We ran r2SCAN meta-GGA on TiO2 (space group C2) and found that its volume of the conventional unit cell (Z = 20) is 870.0 Å³ and its volume per atom is 14.50 Å³.
We ran PET-OMat-S (machine-learned potential) on AgInSe2 (space group Pmn21) and found that its volume of the conventional unit cell is 234.6 Å³, its number of formula units Z is 2 and its volume per atom is 29.33 Å³.
When Mg2ZrZn (space group P4mm) is calculated with r2SCAN meta-GGA, the volume of the conventional unit cell is 80.40 Å³ and the number of atoms in the cell is 4.
We ran r²SCAN+rVV10 on C16H17NSi (space group P2_1/m) and found that its volume of the conventional unit cell (70 atoms) is 649.6 Å³ and its volume per atom is 9.280 Å³.
When VTiTaC3 (space group C2) is calculated with r²SCAN+rVV10, the volume of the conventional unit cell is 120.6 Å³ and the number of atoms in the cell is 12.
We ran GGA-PBEsol on TiPt5P (space group P4/mmm) and found that its volume of the conventional unit cell (7 atoms) is 104.7 Å³.
When Si2GeC (space group P-4m2) is calculated with GFN1-xTB (tight binding), the volume of the conventional unit cell is 65.24 Å³ and the number of formula units Z is 1.
When Ra3Si2B6O16 (space group P-1) is calculated with r2SCAN meta-GGA, the volume of the conventional unit cell (27 atoms) is 324.5 Å³.